DFT results

At the r2SCAN level, hexagonal In₃PtPd₂Sc₃ [P6̄2m, #189] shows a conventional cell volume of 175.3 Å³ and a number of atoms in the cell of 9.
At the r2SCAN level, monoclinic TaBa₂N₃ [C2/c, #15] shows a volume of the conventional unit cell (48 atoms) of 973.0 Å³ and a volume per atom of 20.27 Å³.
At the r2SCAN+rVV10 level, K2Pr4O2Cl9 [P21/m] shows a unit cell volume of 864.6 Å³, a number of formula units Z of 2 and a volume per atom of 25.43 Å³.
At the PBE+D3(BJ) level, trigonal WSnS₃Se [P3m1, #156] shows a conventional cell volume (6 atoms) of 120.9 Å³ and a volume per atom of 20.16 Å³.
According to HSE06, rhombohedral PbSrO₃ [R3̄, #148] has a unit-cell volume (hexagonal axes, Z = 6) of 473.1 Å³.
According to r2SCAN+rVV10, hexagonal Ni₂SrGe [P6₃/mmc, #194] has a volume of the conventional unit cell of 150.2 Å³, a number of atoms in the cell of 8 and a volume per atom of 18.77 Å³.
At the r2SCAN+U level, monoclinic V₄CoNiO₁₂ [C2, #5] shows a volume of the unit cell of 476.6 Å³, a number of formula units Z of 2 and a volume per atom of 13.24 Å³.
At the r2SCAN level, orthorhombic VSe [Cmcm, #63] shows a unit-cell volume of 147.7 Å³ and a number of formula units Z of 4.
At the LDA level, cubic CoV [Pm3̄m, #221] shows a volume of the conventional unit cell (2 atoms) of 22.62 Å³ and a volume per atom of 11.31 Å³.
At the AM05 level, orthorhombic Sn₂Hg₂STe₃ [Pmmm, #47] shows a conventional cell volume of 219.3 Å³ and a number of formula units Z of 1.
According to PBE+D3(BJ), CuPt-ordered AlInP₂ has a conventional cell volume (hexagonal axes) of 274.5 Å³ and a number of formula units Z of 3.
At the PET-OMAD-S (machine-learned potential) level, tetragonal Ba₂Sb [I4/mmm, #139] shows a unit cell volume (12 atoms) of 494.7 Å³ and a volume per atom of 41.23 Å³.